DFT results

Cu2NiLa [No. 63] by DFT-r2SCAN => zz component of the La electric-field-gradient tensor in its principal axis system 6.96 ×10²¹ V/m², EFG asymmetry parameter η at the La site 0.03, La NQCC (absolute value) 34.7 MHz, highest NQR transition frequency for La 7.43 MHz, zz component of the Ni electric-field-gradient tensor in its principal axis system 8.22 ×10²¹ V/m², EFG asymmetry parameter η at the Ni site 0.07
BiRb4F [No. 63] by r2SCAN+rVV10 => zz component of the Bi electric-field-gradient tensor in its principal axis system -11.6 ×10²¹ V/m², EFG asymmetry parameter η at the Bi site 0.40, Bi NQCC (absolute value) 118 MHz, highest NQR transition frequency for Bi 19.5 MHz, zz component of the F electric-field-gradient tensor in its principal axis system 1.43 ×10²¹ V/m², EFG asymmetry parameter η at the F site 0.28